{"formula": "Ca2NiIrSn2", "sg": "Ibam, #72", "xc": "r²SCAN", "Ca 3d partial density of states at the Fermi level per eV per Ca atom": 0.44, "Ni 3d partial density of states at the Fermi level per eV per Ni atom": 0.79, "Ir 5d partial density of states at the Fermi level per eV per Ir atom": 0.58, "Sn 5s partial density of states at the Fermi level per eV per Sn atom": 0.021, "Sn 5p partial density of states at the Fermi level per eV per Sn atom": 0.53}
{"formula": "MgAu5Ge", "sg": "P4/mmm, #123", "xc": "r²SCAN", "Au 5d partial density of states at the Fermi level per eV per Au atom": 0.10, "Ge 4s partial density of states at the Fermi level per eV per Ge atom": 0.079, "Ge 4p partial density of states at the Fermi level per eV per Ge atom": 0.62}
{"formula": "CeEuP2", "sg": "R-3m, #166", "xc": "r²SCAN+rVV10", "Ce 5d partial density of states at the Fermi level per eV per Ce atom": 0.14, "Ce 4f partial density of states at the Fermi level per eV per Ce atom": 2.94, "Eu 5d partial density of states at the Fermi level per eV per Eu atom": 0.12, "Eu 4f partial density of states at the Fermi level per eV per Eu atom": 3.56, "P 3p partial density of states at the Fermi level per eV per P atom": 0.076}
{"formula": "La2MnAl3", "sg": "P6_3/mmc, #194", "xc": "r²SCAN", "La 5d partial density of states at the Fermi level per eV per La atom": 0.69, "La 4f partial density of states at the Fermi level per eV per La atom": 0.083, "Mn 3d partial density of states at the Fermi level per eV per Mn atom": 0.44, "Al 3p partial density of states at the Fermi level per eV per Al atom": 0.19}
{"formula": "Ba3WN3", "sg": "P6_3/m, #176", "xc": "r²SCAN+rVV10", "Ba 5d partial density of states at the Fermi level per eV per Ba atom": 0.23, "W 5d partial density of states at the Fermi level per eV per W atom": 0.040, "N 2p partial density of states at the Fermi level per eV per N atom": 0.013}
{"formula": "SrPtCuIn5", "sg": "Imm2, #44", "xc": "r²SCAN", "Sr 4d partial density of states at the Fermi level per eV per Sr atom": 0.27, "Pt 5d partial density of states at the Fermi level per eV per Pt atom": 0.21, "Cu 3d partial density of states at the Fermi level per eV per Cu atom": 0.078, "In 5s partial density of states at the Fermi level per eV per In atom": 0.071, "In 5p partial density of states at the Fermi level per eV per In atom": 0.25}
{"formula": "RhZn4", "sg": "I4/m", "xc": "r²SCAN", "Rh 4d partial density of states at the Fermi level per eV per Rh atom": 0.48, "Zn 3d partial density of states at the Fermi level per eV per Zn atom": 0.008}
{"formula": "CaAgBi2", "sg": "P4/mmm, #123", "xc": "r²SCAN+rVV10", "Ca 3d partial density of states at the Fermi level per eV per Ca atom": 0.28, "Ag 4d partial density of states at the Fermi level per eV per Ag atom": 0.047, "Bi 6s partial density of states at the Fermi level per eV per Bi atom": 0.026, "Bi 6p partial density of states at the Fermi level per eV per Bi atom": 0.48}
{"formula": "Pb2GeSbS5", "sg": "Cmc2_1, #36", "xc": "r²SCAN+rVV10", "S 3p partial density of states at the Fermi level per eV per S atom": 0.050}
{"formula": "Hf3NiRhAuAl3", "sg": "P-6, #174", "xc": "r²SCAN", "Hf 5d partial density of states at the Fermi level per eV per Hf atom": 0.32, "Ni 3d partial density of states at the Fermi level per eV per Ni atom": 0.18, "Rh 4d partial density of states at the Fermi level per eV per Rh atom": 0.19, "Au 5d partial density of states at the Fermi level per eV per Au atom": 0.066, "Al 3p partial density of states at the Fermi level per eV per Al atom": 0.11}
{"formula": "VPt4", "sg": "I4/m, #87", "xc": "r²SCAN", "V 3d partial density of states at the Fermi level per eV per V atom": 1.43, "Pt 5d partial density of states at the Fermi level per eV per Pt atom": 0.88}
{"formula": "Sc3RuPd2Ge3", "sg": "Amm2", "xc": "r²SCAN", "Sc 3d partial density of states at the Fermi level per eV per Sc atom": 0.44, "Ru 4d partial density of states at the Fermi level per eV per Ru atom": 0.78, "Pd 4d partial density of states at the Fermi level per eV per Pd atom": 0.33, "Ge 4s partial density of states at the Fermi level per eV per Ge atom": 0.029, "Ge 4p partial density of states at the Fermi level per eV per Ge atom": 0.32}
{"formula": "Rh4AlSi3", "sg": "R3, #146", "xc": "r²SCAN", "Rh 4d partial density of states at the Fermi level per eV per Rh atom": 0.76, "Al 3p partial density of states at the Fermi level per eV per Al atom": 0.27, "Si 3p partial density of states at the Fermi level per eV per Si atom": 0.32}
{"formula": "Mg6NiRh5", "sg": "Immm", "xc": "r²SCAN", "Ni 3d partial density of states at the Fermi level per eV per Ni atom": 0.63, "Rh 4d partial density of states at the Fermi level per eV per Rh atom": 0.55}
{"formula": "LaCe2PbSn6", "sg": "Cmmm, #65", "xc": "r²SCAN", "Sn 5s partial density of states at the Fermi level per eV per Sn atom": 0.047, "Sn 5p partial density of states at the Fermi level per eV per Sn atom": 0.34}
{"formula": "ZrPtCu4", "sg": "F-43m, #216", "xc": "r²SCAN", "Zr 4d partial density of states at the Fermi level per eV per Zr atom": 0.28, "Pt 5d partial density of states at the Fermi level per eV per Pt atom": 0.095, "Cu 3d partial density of states at the Fermi level per eV per Cu atom": 0.093}
{"formula": "PtGaSi", "sg": "F-43m, #216", "xc": "r²SCAN", "Pt 5d partial density of states at the Fermi level per eV per Pt atom": 0.16, "Ga 4s partial density of states at the Fermi level per eV per Ga atom": 0.056, "Ga 4p partial density of states at the Fermi level per eV per Ga atom": 0.27, "Si 3p partial density of states at the Fermi level per eV per Si atom": 0.38}
{"formula": "Mg2Pt4Ga3", "sg": "Cmce, #64", "xc": "r²SCAN", "Pt 5d partial density of states at the Fermi level per eV per Pt atom": 0.21, "Ga 4s partial density of states at the Fermi level per eV per Ga atom": 0.073, "Ga 4p partial density of states at the Fermi level per eV per Ga atom": 0.36}
{"formula": "BaAgIn", "sg": "Pnma", "xc": "r²SCAN", "Ba 5d partial density of states at the Fermi level per eV per Ba atom": 0.34, "Ag 4d partial density of states at the Fermi level per eV per Ag atom": 0.026, "In 5s partial density of states at the Fermi level per eV per In atom": 0.032, "In 5p partial density of states at the Fermi level per eV per In atom": 0.40}
{"formula": "Nb5Ru6Sb", "sg": "Immm, #71", "xc": "r²SCAN", "Nb 4d partial density of states at the Fermi level per eV per Nb atom": 0.69, "Ru 4d partial density of states at the Fermi level per eV per Ru atom": 0.57, "Sb 5s partial density of states at the Fermi level per eV per Sb atom": 0.055, "Sb 5p partial density of states at the Fermi level per eV per Sb atom": 0.27}
{"formula": "Tl5Ce2F12", "sg": "C2/m", "xc": "r²SCAN+U", "Tl 6s partial density of states at the Fermi level per eV per Tl atom": 0.00, "Tl 6p partial density of states at the Fermi level per eV per Tl atom": 0.001, "Ce 5d partial density of states at the Fermi level per eV per Ce atom": 0.001, "Ce 4f partial density of states at the Fermi level per eV per Ce atom": 4.90, "F 2p partial density of states at the Fermi level per eV per F atom": 0.014}
{"formula": "Nb14AlSn", "sg": "P4/mmm, #123", "xc": "r²SCAN", "Nb 4d partial density of states at the Fermi level per eV per Nb atom": 0.94, "Al 3p partial density of states at the Fermi level per eV per Al atom": 0.29, "Sn 5s partial density of states at the Fermi level per eV per Sn atom": 0.061, "Sn 5p partial density of states at the Fermi level per eV per Sn atom": 0.22}
{"formula": "KBaPb4", "sg": "F-43m", "xc": "r²SCAN", "Ba 5d partial density of states at the Fermi level per eV per Ba atom": 0.59, "Pb 6s partial density of states at the Fermi level per eV per Pb atom": 0.079, "Pb 6p partial density of states at the Fermi level per eV per Pb atom": 0.60}
{"formula": "Zr2Pt3Zn", "sg": "P4mm", "xc": "r²SCAN", "Zr 4d partial density of states at the Fermi level per eV per Zr atom": 0.54, "Pt 5d partial density of states at the Fermi level per eV per Pt atom": 0.14, "Zn 3d partial density of states at the Fermi level per eV per Zn atom": 0.003}
{"formula": "ErCo2Ge2", "sg": "I4/mmm", "xc": "r²SCAN", "Er 5d partial density of states at the Fermi level per eV per Er atom": 0.46, "Co 3d partial density of states at the Fermi level per eV per Co atom": 0.66, "Ge 4s partial density of states at the Fermi level per eV per Ge atom": 0.025, "Ge 4p partial density of states at the Fermi level per eV per Ge atom": 0.19}
{"formula": "CaPt4Ge2", "sg": "P4_2/mnm, #136", "xc": "r²SCAN", "Ca 3d partial density of states at the Fermi level per eV per Ca atom": 0.26, "Pt 5d partial density of states at the Fermi level per eV per Pt atom": 0.35, "Ge 4s partial density of states at the Fermi level per eV per Ge atom": 0.059, "Ge 4p partial density of states at the Fermi level per eV per Ge atom": 0.43}
{"formula": "Pt3Zn2Ga", "sg": "P-3m1, #164", "xc": "r²SCAN", "Pt 5d partial density of states at the Fermi level per eV per Pt atom": 0.41, "Zn 3d partial density of states at the Fermi level per eV per Zn atom": 0.009, "Ga 4s partial density of states at the Fermi level per eV per Ga atom": 0.075, "Ga 4p partial density of states at the Fermi level per eV per Ga atom": 0.40}
{"formula": "NbNiSe3", "sg": "P2_1/m, #11", "xc": "r²SCAN+rVV10", "Ni 3d partial density of states at the Fermi level per eV per Ni atom": 0.83, "Nb 4d partial density of states at the Fermi level per eV per Nb atom": 0.38, "Se 4p partial density of states at the Fermi level per eV per Se atom": 0.29}
{"formula": "Ti5CrCo6", "sg": "Cmmm, #65", "xc": "r²SCAN", "Ti 3d partial density of states at the Fermi level per eV per Ti atom": 0.49, "Cr 3d partial density of states at the Fermi level per eV per Cr atom": 0.39, "Co 3d partial density of states at the Fermi level per eV per Co atom": 0.15}
{"formula": "La10Sn3Te3", "sg": "P-62m, #189", "xc": "r²SCAN", "La 5d partial density of states at the Fermi level per eV per La atom": 0.84, "La 4f partial density of states at the Fermi level per eV per La atom": 0.079, "Sn 5s partial density of states at the Fermi level per eV per Sn atom": 0.006, "Sn 5p partial density of states at the Fermi level per eV per Sn atom": 0.15, "Te 5s partial density of states at the Fermi level per eV per Te atom": 0.005, "Te 5p partial density of states at the Fermi level per eV per Te atom": 0.048}
{"formula": "Co3Sn2Se2", "sg": "R-3m, #166", "xc": "r²SCAN", "Co 3d partial density of states at the Fermi level per eV per Co atom": 0.48, "Sn 5s partial density of states at the Fermi level per eV per Sn atom": 0.066, "Sn 5p partial density of states at the Fermi level per eV per Sn atom": 0.084, "Se 4p partial density of states at the Fermi level per eV per Se atom": 0.17}
{"formula": "TaSeS2", "sg": "Pnma, #62", "xc": "r²SCAN", "Ta 5d partial density of states at the Fermi level per eV per Ta atom": 0.28, "Se 4p partial density of states at the Fermi level per eV per Se atom": 0.15, "S 3p partial density of states at the Fermi level per eV per S atom": 0.11}